Calculated properties

crystal  space group  method  remark  configurational energy (Pmc21 ordering taken as zero) [meV/atom]
ordered InAs0.5Sb0.5  P1  mBEEF  doubtful: it includes the strain energy of another functional's geometry  6.906